compound; space group; theory; result
Mo₂C; Pnnm; hybrid DFT (HSE06); cell volume (Z = 2) 72.86 Å³
CrZnO₃; C2/c; r²SCAN+U; "unit cell volume 421.6 Å³; number of formula units Z 8"
Hf2CN; P4/mmm; MACE-MPA-0 (machine-learned potential); unit-cell volume (4 atoms) 47.70 Å³
TiGeO₃; I4/m; r²SCAN+U+rVV10; "unit cell volume 546.8 Å³; number of atoms in the cell 40; volume per atom 13.67 Å³"